{"formula": "luzonite-type In3GaAs4", "sg": "P-43m", "case": "C on As's site, in the growth that favours it most", "xc": "r²SCAN+rVV10 with HSE06 band edges", "formation energy with Fermi level at valence band top (charge 0) [eV]": 2.67, "formation energy with Fermi level at valence band top (charge -1) [eV]": 2.69}
{"formula": "O8SiSn6", "sg": "F-43m", "case": "O vacancy defect, on the 16e position, fractional coordinates 0.9, 0.9, 0.9", "xc": "DD-RSH-CAM", "remark": "The perfect crystal gains by a distortion that a defect or a carrier set off in another calculation, so it is probably unstable at 0 K, and these numbers are for the undistorted form", "transition level above valence band (+2/+1) [eV]": 1.17, "transition level below conduction band (+2/+1) [eV]": 1.52, "transition level above valence band (+1/0) [eV]": 1.43, "transition level below conduction band (+1/0) [eV]": 1.27, "transition level above valence band (0/-1) [eV]": 2.20, "transition level below conduction band (0/-1) [eV]": 0.49}
{"formula": "IrMo3", "sg": "Pm-3n", "xc": "DFT-r2SCAN", "volume [Å³/atom]": 15}
{"formula": "hexagonal Sm (0001) on top of rhombohedral Ca2AsI (10-14)", "xc": "r²SCAN+rVV10 with HSE06 band edges", "remark": "this method failed a lab check: a barrier's change between two metals on one substrate; 4f levels left out", "electron barrier [eV]": 0.23, "hole barrier [eV]": 1.88}